DFT results

According to SevenNet-l3i5 (machine-learned potential), Sr-åkermanite (strontium magnesium disilicate) (space group P4̄2₁m) has a unit cell volume of 342.7 Å³ and a number of atoms in the cell of 24.